Calculated properties

r2SCAN+rVV10 gives Y<sub>6</sub>Ge<sub>2</sub>Te<sub>3</sub>S [C2/m] an elastic constant (C11) of 163 GPa, an elastic constant (C12) of 23.4 GPa, an elastic constant (C13) of 29.6 GPa, an elastic constant (C22) of 131 GPa, an elastic constant (C23) of 61.1 GPa and an elastic constant (C33) of 123 GPa. r²SCAN predicts that CaLaSn<sub>2</sub> [Amm2] has an elastic constant (C11) of 94.5 GPa, an elastic constant (C12) of 38.8 GPa, an elastic constant (C13) of 22.0 GPa, an elastic constant (C22) of 90.3 GPa, an elastic constant (C23) of 26.6 GPa and an elastic constant (C33) of 101 GPa. r²SCAN predicts that GeSi<sub>15</sub> [P1] has an elastic constant (C44) of 80.8 GPa, an elastic constant (C55) of 80.8 GPa, an elastic constant (C66) of 52.6 GPa, an elastic constant (C14) of 0.0 GPa, an elastic constant (C15) of 0.0 GPa and an elastic constant (C16) of 0.0 GPa. r2SCAN+U gives Cr<sub>2</sub>SiO<sub>4</sub> [Fddd] an elastic constant (C11) of 307 GPa, an elastic constant (C12) of 56.4 GPa, an elastic constant (C13) of 142 GPa, an elastic constant (C22) of 100 GPa, an elastic constant (C23) of 42.5 GPa and an elastic constant (C33) of 408 GPa. r²SCAN gives Nb<sub>4</sub>Al<sub>2</sub>C [Fd-3m] an elastic constant (C11) of 362 GPa, an elastic constant (C12) of 113 GPa and an elastic constant (C44) of 88.6 GPa. r²SCAN predicts that Sc<sub>11</sub>Ru<sub>4</sub> [Fm-3m] has an elastic constant (C11) of 138 GPa, an elastic constant (C12) of 77.1 GPa and an elastic constant (C44) of 19.9 GPa. r²SCAN gives La2Pd2Au3 [C2/m] an elastic constant (C46) of -3.9 GPa. r²SCAN gives Ba<sub>3</sub>InAlSn<sub>2</sub> [Imm2] an elastic constant (C44) of 16.7 GPa, an elastic constant (C55) of 15.9 GPa and an elastic constant (C66) of 28.1 GPa. r²SCAN predicts that La<sub>4</sub>Mg<sub>7</sub>Si<sub>6</sub> [C2/m] has an elastic constant (C46) of -4.4 GPa. r²SCAN gives Pd8SnAs2 [P-1] an elastic constant (C44) of 48.3 GPa, an elastic constant (C55) of 43.7 GPa, an elastic constant (C66) of 45.2 GPa, an elastic constant (C14) of -2.9 GPa, an elastic constant (C15) of -11.0 GPa and an elastic constant (C16) of -5.1 GPa. r²SCAN gives Ti<sub>2</sub>Mn<sub>3</sub>Ge [P6<sub>3</sub>/mmc] an elastic constant (C11) of 220 GPa, an elastic constant (C12) of 27.8 GPa, an elastic constant (C13) of 29.0 GPa, an elastic constant (C33) of 249 GPa and an elastic constant (C44) of 82.7 GPa. r²SCAN predicts that Y<sub>2</sub>In<sub>3</sub>Sn [Pmm2] has an elastic constant (C11) of 85.5 GPa, an elastic constant (C12) of 45.0 GPa, an elastic constant (C13) of 45.0 GPa, an elastic constant (C22) of 81.5 GPa, an elastic constant (C23) of 61.3 GPa and an elastic constant (C33) of 92.3 GPa.